At the r²SCAN level, Sc8Se3S4 (C2/m) shows a CIELAB lightness L* of 79, a CIELAB a* (+ red, − green) of -2, a CIE b* of 24 and a CIELAB chroma C* of 24.

At the r²SCAN+rVV10 level, Ca₄NTe₂ (I4/mmm) shows a CIELAB lightness L* of 41, a CIELAB a* (+ red, − green) of -1, a CIE b* of -17 and a CIELAB chroma C* of 17.

According to r²SCAN, W₂Si (I4/mcm) has a CIELAB lightness L* of 77, a CIELAB a* (+ red, − green) of 0.00, a CIE b* of -1 and a CIELAB chroma C* of 1.

According to r²SCAN, ZnY₄PSe₂ (P2/m) has a CIELAB lightness L* of 62, a CIELAB a* (+ red, − green) of 3, a CIE b* of 0.00 and a CIELAB chroma C* of 3.

According to r²SCAN, InPdLa₄ (C2/c) has a CIELAB lightness L* of 84, a CIELAB a* (+ red, − green) of -2, a CIE b* of 5 and a CIELAB chroma C* of 6.

According to r²SCAN, triple perovskite Os₂Ba₃LiO₉ has a CIELAB lightness L* of 61, a CIELAB a* (+ red, − green) of -12, a CIE b* of 17 and a CIELAB chroma C* of 20.

According to r²SCAN+U, Pu₂Br₄F (R3̄m) has a CIELAB lightness L* of 44, a CIELAB a* (+ red, − green) of 0.00, a CIE b* of -4 and a CIELAB chroma C* of 4.

At the r²SCAN level, FeAuAl2 (P4/mmm) shows a CIELAB lightness L* of 78, a CIELAB a* (+ red, − green) of 5, a CIE b* of 2 and a CIELAB chroma C* of 5.

According to r²SCAN, MgHf3Zn4 (Pmmm) has a CIELAB lightness L* of 79, a CIELAB a* (+ red, − green) of 0.00, a CIE b* of 0.00 and a CIELAB chroma C* of 0.00.

At the r²SCAN level, AlRuCoSc (F4̄3m) shows a CIELAB lightness L* of 73, a CIELAB a* (+ red, − green) of -1, a CIE b* of 5 and a CIELAB chroma C* of 5.

According to r²SCAN+rVV10, Nb₄CuSe₈ (C2/m) has a CIELAB lightness L* of 68, a CIELAB a* (+ red, − green) of -2, a CIE b* of -3 and a CIELAB chroma C* of 3.

According to r²SCAN, Ti3NbC (C2/m) has a CIELAB lightness L* of 78, a CIELAB a* (+ red, − green) of 1, a CIE b* of 4 and a CIELAB chroma C* of 4.

At the r²SCAN level, Sn₃PdSr (I4mm) shows a CIELAB lightness L* of 80, a CIELAB a* (+ red, − green) of 0.00, a CIE b* of -2 and a CIELAB chroma C* of 2.

According to r²SCAN, BiRh₅Mg₆ (Immm) has a CIELAB lightness L* of 83, a CIELAB a* (+ red, − green) of 0.00, a CIE b* of 9 and a CIELAB chroma C* of 9.

According to r²SCAN, CsCl-type TcV has a CIELAB lightness L* of 81, a CIELAB a* (+ red, − green) of -2, a CIE b* of 0.00 and a CIELAB chroma C* of 2.

At the r²SCAN level, Zn₂Pd₂Mg (P4/mbm) shows a CIELAB lightness L* of 80, a CIELAB a* (+ red, − green) of 0.00, a CIE b* of 2 and a CIELAB chroma C* of 2.